Formula & Space group & Functional & Result \\
\hline
monoclinic C₄H₆ClCuN₁₀ & P2/c & r2SCAN+rVV10 & magnitude of e²qQ/h at the Cl site 19.4 MHz; Cl NQR frequency ν_NQR (highest line) 9.73 MHz \\
Hf2RhAu6 & C2/m & r²SCAN & magnitude of e²qQ/h at the Hf site 314 MHz; Hf NQR frequency ν_NQR (highest line) 67.3 MHz; principal component of the electric field gradient at the rhodium site -10.8 ×10²¹ V/m²; EFG asymmetry (Rh) 0.44 \\
rhombohedral Ba₂MgAg₆Al & R3̄m & r²SCAN & magnitude of e²qQ/h at the Al site 7.47 MHz; Al NQR frequency ν_NQR (highest line) 2.24 MHz \\
LaCoN3 & Cmmm & r²SCAN & magnitude of e²qQ/h at the Co site 36.2 MHz; Co NQR frequency ν_NQR (highest line) 7.62 MHz \\
tetragonal CaLaCuAl₇ & P4mm & r²SCAN & magnitude of e²qQ/h at the La site 29.0 MHz; La NQR frequency ν_NQR (highest line) 6.20 MHz; principal component of the electric field gradient at the copper site -0.84 ×10²¹ V/m²; EFG asymmetry (Cu) 0.00; magnitude of e²qQ/h at the Cu site 4.49 MHz; Cu NQR frequency ν_NQR (highest line) 2.24 MHz \\
orthorhombic V₂Rh₅Ga & Pbam & r²SCAN & magnitude of e²qQ/h at the Ga site 14.4 MHz; Ga NQR frequency ν_NQR (highest line) 7.21 MHz \\
Rb2AlTe3O12 & R-3m & r²SCAN & magnitude of e²qQ/h at the Al site 0.578 MHz; Al NQR frequency ν_NQR (highest line) 0.173 MHz; principal component of the electric field gradient at the tellurium site -20.2 ×10²¹ V/m²; EFG asymmetry (Te) 0.18 \\
hexagonal Sc₄PbC₂S & P6̄m2 & r²SCAN & magnitude of e²qQ/h at the S site 3.67 MHz; S NQR frequency ν_NQR (highest line) 1.83 MHz \\